Computed values

When Y₂O₃ with a vacant four-coordinated site next to germanium and scandium under Δμ(O) = −2 eV conditions is calculated with r2SCAN (Freysoldt), the trap depth Et for the first electron is 2.27 eV and the optical ionisation energy of the first captured electron is 4.26 eV.
We ran r2SCAN (Freysoldt) on 3-fold coordinated VO with a neighboring Ti atom in HfO₂ for Δμ(O) = −1.6 eV and found that its trap depth Et for the first electron is 1.84 eV, its correlation energy (U) is 0.376 eV and its E_bind is 0.436 eV.